Formula & Symmetry & Case & Functional & Bulk modulus B [GPa] \\
\hline
La4Ni3Ru & Pmm2 & - & DFT-r2SCAN & 54 \\
Sc2BiTe & R3m & - & r2SCAN+rVV10 & 65 \\
Mo2NbW5 & Cmmm & - & PET-MAD-S 1.6 (machine-learned potential) & 206 \\
Ga4NPAs2 & P-4m2 & - & DFT-PBEsol & 88 \\
B2 MoW & Pm-3m & 1 + 1 superlattice & DFT-PBEsol & 304 \\
NiZrTe2 & P-3m1 & - & DFT-r2SCAN & 92 \\
LaBiSe3 & Cmcm & - & r2SCAN+rVV10 & 65 \\
LiBO2 & Pca2_1 & - & DFT-r2SCAN & 171 \\